monoclinic indium metaphosphate (Cc), calculated at 600 K / DFT-r2SCAN / κ_lat 1.2 W/(m·K) / lattice thermal conductivity without isotope scattering 1.2 W/(m·K) / κ_lat (grain size 100 nm) 1.1 W/(m·K) / lattice thermal diffusivity αL 0.45 mm²/s / heat capacity at constant volume (Cv) 2.62 MJ/(m³ K) / Cv-weighted anharmonic phonon linewidth as % of frequency 7.7
Ba2CaMg3F12 (R-3m) / DFT-r2SCAN / energy separation ΔE to the next valence band 0.00 eV
Cs2CuAuCl2Br4 (I4/mmm), -3% uniaxial strain along [100], other dimensions held / TASK (remark: doubtful) / orientationally averaged effective hole mass (harmonic average) 0.358 m0
RuCo3GeSi3 (R3), -3% biaxial strain in the (0001) plane / DFT (LDA) (remark: doubtful) / average volume per atom 11.0 Å³/atom